* La2Mg4RuPd (Amm2): r2SCAN meta-GGA formation energy -0.36 eV/atom
* CsFeI4 (Ccce): r2SCAN+U+rVV10 electric field gradient Vzz at I 32.8 ×10²¹ V/m², I-site field-gradient asymmetry parameter 0.22, magnitude of the I quadrupole coupling constant 546 MHz, highest nuclear quadrupole resonance frequency of iodine 162 MHz